First-principles data

BaCa2VF8 in P2/m was studied in r²SCAN+U, where its computed energy gap equals 2.62 eV.